First-principles data

beta-HgS by r2SCAN0 => unit cell volume 204.1 Å³, number of formula units Z 4
rubidium silver iridium chloride Rb2AgIrCl6 (space group #87) by rMS-RPBEl => conventional cell volume 569.3 Å³, number of atoms in the cell 20
Cs2PO3F (space group #62) by DFT (r2SCAN) => unit cell volume (Z = 4) 586.6 Å³, volume per atom 20.95 Å³
orthorhombic GeS (space group #62) by r2SCAN+rVV10 => volume of the unit cell 169.5 Å³, number of formula units Z 4, volume per atom 21.18 Å³
IrPtSi2 (space group Pmc21) by vdW-DF-C09 => unit cell volume 117.9 Å³, number of atoms in the cell 8, volume per atom 14.74 Å³
rock-salt CrN (space group Fm-3m) by DFT-PBEsol (remark: not the ground state) => unit cell volume 66.60 Å³, number of formula units Z 4
potassium lithium sulfide KLiS2 (space group #156) by PET-OMat-S (machine-learned potential) => cell volume V 197.7 Å³, number of formula units Z 2
W3Se5S (space group Cm) by MACE-MPA-0+D3(BJ) (machine-learned potential) => unit cell volume (Z = 2) 360.5 Å³
Ag2Ni2(TeO3)3 (space group R3) by r2SCAN+U => volume of the unit cell (hexagonal axes, Z = 3) 689.3 Å³
Co-Al compound CoAl6 (space group #63) by DFT-PBEsol => unit cell volume 413.0 Å³, number of atoms in the cell 28
cesium thulium cobalt sulfide CsTmCoS3 (space group #63) by r2SCAN+rVV10 => unit-cell volume 614.2 Å³, number of formula units Z 4, volume per atom 25.59 Å³
rock-salt NaF by DFT-PBE => conventional cell volume (Z = 4) 103.9 Å³, volume per atom 12.99 Å³
calcium gallium arsenide Ca3Ga2As4 (space group #15) by r2SCAN+D3(BJ) => volume of the conventional unit cell 855.6 Å³, number of atoms in the cell 36, volume per atom 23.77 Å³
Li-Pt compound LiPt (space group #187) by DFT-PBE => unit cell volume (Z = 1) 27.99 Å³
CdAl2Se4 (space group Fd-3m) by DFT (r2SCAN) => volume of the conventional unit cell (Z = 8) 1283 Å³, volume per atom 22.91 Å³
hafnium germanide Hf5Ge4 (space group #62) by DFT (r2SCAN) => unit cell volume 669.6 Å³, number of atoms in the cell 36, volume per atom 18.60 Å³
Ba-Cu-In compound BaCu2In (space group #166) by PET-OMat-S (machine-learned potential) => unit cell volume (hexagonal axes, Z = 3) 304.0 Å³
beta-SnSe by rVV10 => unit cell volume (8 atoms) 225.7 Å³
CsHS (space group I4/m) by hybrid DFT (HSE06) => cell volume 645.7 Å³, number of atoms in the cell 24
LaAcMgO4 (space group Cmcm) by DFT (r2SCAN) => volume of the unit cell 395.9 Å³, number of atoms in the cell 28
rhombohedral KNbO3 (space group #160) by DFT-PBEsol => conventional cell volume (hexagonal axes, Z = 3) 192.5 Å³
α-NaFeO2 by DFT (r2SCAN) (remark: not the ground state) => unit cell volume (hexagonal axes, Z = 3) 126.8 Å³
cubic CsPbBr3 (space group #221) by DFT (r2SCAN) => cell volume 210.0 Å³, number of formula units Z 1
titanium chromium manganese oxide TiCr2MnO8 (space group #8) by r2SCAN0 => unit cell volume 260.1 Å³, number of atoms in the cell 24, volume per atom 10.84 Å³